MgPb₂SSe₂ (No. 164) by DFT (LDA) => unit-cell volume 147.8 Å³, number of atoms in the cell 6
double perovskite La₂MnTiO₆ by DFT-PBE => volume of the conventional unit cell 258.2 Å³, number of formula units Z 2, volume per atom 12.91 Å³
MnNi₅Pt₂ (No. 55) by DFT (r2SCAN) => volume of the conventional unit cell 196.3 Å³, number of formula units Z 2
LaAgNiZn (No. 160) by vdW-DF => conventional cell volume (hexagonal axes, Z = 3) 258.7 Å³
ZnBe₃Se₄ (No. 121) by r2SCAN+rVV10 => unit cell volume 292.8 Å³, number of atoms in the cell 16
K₂LiAuS₂ (No. 66) by r2SCAN+rVV10 => unit cell volume (Z = 4) 593.8 Å³
LaNa₂BiS₄ (No. 2) by DFT-PBEsol => unit cell volume 578.3 Å³, number of atoms in the cell 24, volume per atom 24.09 Å³
Sr4MnPdO6 (C2/m) by DFT (r2SCAN) => cell volume 356.8 Å³, number of formula units Z 2
zinc-blende GaSb (F-43m) by PET-OMAD-S (machine-learned potential) => cell volume 228.1 Å³, number of atoms in the cell 8, volume per atom 28.51 Å³
Sr2MnO4 (I4/mmm) by DFT (r2SCAN) => conventional cell volume (14 atoms) 178.9 Å³
CsMn2SbS (I4mm) by r2SCAN+rVV10 => unit-cell volume (Z = 2) 270.9 Å³
Ag₄TeSe (No. 4) by DFT-PBEsol => conventional cell volume 247.1 Å³, number of atoms in the cell 12